Computed values

orthorhombic Au2Pd3Ta (No. 65) / r2SCAN / energy above the ground-state hull: 36 meV atom⁻¹ / cohesive energy per atom: 4.81 eV/atom / DOS at the Fermi level: 0.34 per eV per atom / bare Sommerfeld coefficient: 4.74 mJ/(mol K²) / ρ_calc: 15.5 g/cm^3 / energy of formation including the spin-orbit interaction: -0.314 eV/atom
tetragonal TiMg6Y (No. 123) / r2SCAN / energy above the ground-state hull: 52 meV atom⁻¹ / cohesive energy per atom: 2.38 eV/atom / DOS at the Fermi level: 0.29 per eV per atom / bare Sommerfeld coefficient: 5.36 mJ/(mol K²) / ρ_calc: 2.56 g/cm^3